Calculations on Cs<sub>2</sub>Th(SH)<sub>2</sub>S<sub>2</sub> [P-1, no. 2] with r2SCAN+rVV10 yield an electron band mass of 0.90 m0.
With r2SCAN+U, we obtain for alpha-BaV<sub>2</sub>(P<sub>2</sub>O<sub>7</sub>)<sub>2</sub> a principal component of the electric field gradient at the barium site of 9.85 ×10²¹ V/m², a barium electric field gradient (EFG) asymmetry parameter of 0.43, a magnitude of C<sub>Q</sub>(Ba) of 56.2 MHz and a Ba NQR frequency ν<sub>NQR</sub> (highest line) of 29.0 MHz.
With PBEsol+DMFT at 600 K with a fixed double counting, we obtain for La2VN3 [Immm] (double counting: fixed, bands: pbesol, kelvin: 600) a percentage of magnetic-ion-derived states at the poorer edge of the DMFT gap E<sub>g</sub>, reported as 0 if E<sub>g</sub> is zero or set by a wide band of 0.00 %.
Calculations on C<sub>16</sub>H<sub>20</sub>N<sub>10</sub>O<sub>8</sub>Zn [P-1, no. 2] with r2SCAN+rVV10 shifted to the HSE06 gap yield a refractive index at 589 nm for light polarized at 13° to a of 1.49, a RI at 589 nm (27° from the c axis) of 1.71 and a refractive index n at 41° from [010] (λ = 589 nm) of 1.85.